DFT results

When ScAlO3 perovskite (space group Pnma) (gap: HSE06) is calculated with the Bethe-Salpeter equation (on r2SCAN's bands), the BSE-calculated electron–hole binding energy of the lowest-lying spin-singlet exciton is 0.924 eV, the splitting between the lowest singlet and the lowest bright exciton is 96 meV, the E(first non-dark singlet) − E(S1) is 96 meV and the ΔEST is 100.9 meV.

We ran the Bethe-Salpeter equation (on r2SCAN's bands) on Al₄C₂SeS (space group P3m1, trigonal) (gap: HSE06) and found that its BSE-calculated electron–hole binding energy of the lowest-lying spin-singlet exciton is 0.250 eV, its splitting between the lowest singlet and the lowest bright exciton is 6 meV, its E(first non-dark singlet) − E(S1) is 6 meV, its total oscillator strength f_tot of the first bright exciton is 0.29 per nm³ and its oscillator strength f of the lowest-energy bright exciton, maximized over light polarization is 0.4 per nm³.